Simulation summary

r2SCAN+U+rVV10 predicts that Cs₂MnBr₄Cl₂ in I4/mmm has a computed least direct gap of 0.46 eV.

r2SCAN+U gives the (001) surface of FeTaO4 in P2/c (ending in 2 O over FeTa, from the bulk band edges) a surface electron affinity of 4.76 eV.

r2SCAN+rVV10 predicts that SnI₂ in P6₃mc has a nearest neighbours (Sn–I) of 3.18 Å.

r2SCAN+U shifted to the HSE06 gap predicts that La₂MnFeO₆ in C2/m has a computed onset above band gap of 0.43 eV, an onset of direct absorption at 10 per μm of 3.08 eV, a direct absorption at 589 nm of 0.00 per μm and an efficiency of an ideal solar cell 0.5 μm thick by direct absorption of 7.8 %.